Calculated properties

crystal & space group & functional & remark & c-axis unscreened plasma energy [eV] & ρλ along the c-axis [10⁻¹⁶ Ω m²] \\
\hline
BaPt₂In & R3̄m & DFT (PBEsol) & doubtful & 2.098 & 68.99 \\